Within HSE06, PtCu2Al (#123) (remark: doubtful: it includes the strain energy of another functional's geometry) is found to have a ΔE_f of -0.6 eV atom⁻¹.
Within r2SCAN+rVV10, Ba2SrPd (#71) is found to have an interband part of Im ε(ω) at a photon energy of 3 eV of 3.5 and an interband part of Im ε(ω) at a photon energy of 5 eV of 2.2.